TlCuInF6 in Imma, #74
functional: r2SCAN+U
energy above the convex hull: 29 meV per atom
ρ_calc: 5.34 g cm⁻³
energy of formation including the spin-orbit interaction: -2.288 eV/atom

Zn5Te4Se in P3m1
functional: r2SCAN+rVV10
energy above the convex hull: 23 meV per atom
cohesive energy (E_coh): 2.68 eV/atom
ρ_calc: 5.64 g cm⁻³
energy of formation including the spin-orbit interaction: -0.562 eV/atom

BaLaMnH6 in F-43m, #216
functional: r²SCAN
energy above the convex hull: 48 meV per atom
cohesive energy (E_coh): 3.08 eV/atom
ρ_calc: 5.14 g cm⁻³

RbKAs3 in Fmmm, #69
functional: r2SCAN+rVV10
energy above the convex hull: 1 meV per atom
cohesive energy (E_coh): 2.72 eV/atom
ρ_calc: 3.54 g cm⁻³

KPu2Br6 in P-31m, #162
functional: r2SCAN+rVV10
energy above the convex hull: 24 meV per atom
cohesive energy (E_coh): 3.84 eV/atom
ρ_calc: 4.97 g cm⁻³

K3Ti2Cl9 in Cmc21, #36
functional: r2SCAN+U+rVV10
energy above the convex hull: 10 meV per atom
ρ_calc: 2.43 g cm⁻³
observed: K3Ti2Cl9 (phase not stated): density = 2.33 g/cm³

Fe2V3Sb(PO4)6 in P1, #1
functional: r2SCAN+U
energy above the convex hull: 31 meV per atom
ρ_calc: 3.58 g cm⁻³
energy of formation including the spin-orbit interaction: -2.341 eV/atom

ordered Sr0.75Ca0.25Se in P4/mmm, #123
functional: r2SCAN+rVV10
energy above the convex hull: 16 meV per atom
cohesive energy (E_coh): 4.72 eV/atom
ρ_calc: 4.38 g cm⁻³